Calculated properties

HSE06 predicts that a (110) slab of tetragonal SrHN (I4mm) (thickness t = 7.9 Å) has a vertical distance between the film's topmost and bottommost nuclei of 7.116 Å and a min. internuclear distance of 1.028 Å.